Computed values

Within r2SCAN, Mo<sub>2</sub>FeNi (P4/mmm) is found to have a reflectance at 450 nm of 61 %, a reflectance at 550 nm of 62 %, a reflectance at 633 nm of 62 % and a reflectance at 650 nm of 62 %.
Within r2SCAN, Y<sub>3</sub>Pt<sub>4</sub>Al<sub>4</sub> (Immm) is found to have a reflectance at 450 nm of 48 %, a reflectance at 550 nm of 52 %, a reflectance at 633 nm of 59 % and a reflectance at 650 nm of 60 %.